orthorhombic ZrTiIr in Imma / r2SCAN meta-GGA / volume per atom: 17.5 Å³ per atom